Computed values

| Compound | Symmetry | Case | Functional | Remark | Result |
|---|---|---|---|---|---|
| wurtzite GaN | P6_3mc | Zn–Fe defect pair (Zn_Ga–Fe_Ga) | HSE06 hybrid DFT | shallow levels aren't counted | highest charge state in which the defect is stable 0 e; lower limit of the stable charge-state range -1 e |
| C14H12N2O4S | P2_1 | - | r2SCAN+rVV10 | - | number of electrons in occupied 2p states per C atom 2.8; barycentre of the filled part of the C 2p band referenced to the valence band edge E_v -4.38 eV; number of electrons in occupied 1s states per H atom 0.7; barycentre of the filled part of the H 1s band referenced to the valence band edge E_v -5.53 eV; number of electrons in occupied 2p states per O atom 4.6; barycentre of the filled part of the O 2p band referenced to the valence band edge E_v -3.37 eV |
| W2Al5 | P4/mbm | - | r2SCAN meta-GGA | metallic, and in good metals electrons carry most of the heat | B/G ratio 1.73; longitudinal acoustic velocity 6.08 km/s; transverse speed of sound 3.48 km/s; mean acoustic wave velocity 3.86 km/s; Debye temp. 455 K; minimum lattice thermal conductivity 1.1 W/(m K) |
| Cs2CuCl5 | I4mm | - | r2SCAN+rVV10 | - | conduction-band density-of-states effective mass 9.8 mₑ; electron effective density of states (Nc) at 300 K 7.7e+20 cm^-3; spacing of the two lowest CBs 4.42 eV; effective mass of a hole (m*_h) 2.3 mₑ; hole DOS mass m_dh 2.5 mₑ; effective density of states for holes at T = 300 K 9.8e+19 cm^-3 |
| SnF4 | I4_1md | - | r2SCAN meta-GGA | - | static relative permittivity 8.6 |
| cubic diamond (C) | - | NV center (v_C–N_C) | r2SCAN meta-GGA | - | binding energy E_b ((N_C–v_C)• from N_C• + v_C×, isolated defects minus complex) 2.07 eV; binding energy E_b ((N_C–v_C)× from N_C• + v_C′, isolated defects minus complex) 3.40 eV; binding energy E_b ((N_C–v_C)′ from N_C× + v_C′, isolated defects minus complex) 4.07 eV; binding energy E_b ((N_C–v_C)′′ from N_C′ + v_C′, isolated defects minus complex) 3.82 eV |
| B20 CoGe | P2_13 | - | optPBE-vdW | - | E_form -0.15 eV atom⁻¹ |
| orthorhombic perovskite BaTiO3 | - | O 1s XPS peak, reference: IrO2, in space group 136 | r2SCAN meta-GGA | - | binding energy relative to the valence band maximum 527.64 eV; core-level shift -2.36 eV; initial-state CLS -3.47 eV; final-state contribution to the core-level shift 1.11 eV |
| CsErS2(11-20) surface | R-3m | 8.1 Å slab | DFT (PBEsol) | - | average nearest-neighbor distance 2.809 Å; film thickness (nucleus to nucleus) 6.829 Å; shortest nearest-neighbor distance 2.555 Å |
| monoclinic YO(OH) | - | - | HSE06 hybrid DFT | - | computed lowest direct bandgap 5.84 eV; computed electronic band gap E_g with SOC included 5.78 eV |
| EuZrSe3 | Pnma | dilute Te impurity | r2SCAN meta-GGA | it replaces Se | enthalpy of dissolution per solute atom at saturation 0.22 eV; solute relaxation volume 7.2 Å³ per solute atom |
| In7N2P4As | R3m | -0.75% uniaxial strain along [11-20] | HSE06 hybrid DFT | - | average volume per atom 22.9 Å³ per atom |